Compound  Symmetry  Theory  Electric field gradient (EFG) Vzz at lithium nuclei [×10²¹ V/m²]  η of the EFG at Li  Absolute value of the nuclear quadrupole coupling constant of lithium [MHz]  Position of the highest-frequency peak in the lithium NQR spectrum [MHz]  Electric field gradient (EFG) Vzz at thallium nuclei [×10²¹ V/m²]  η of the EFG at Tl
monoclinic AgCl5LiTl  No. 15  r2SCAN+rVV10  0.033  0.01  0.032  0.016  -6.76  0.74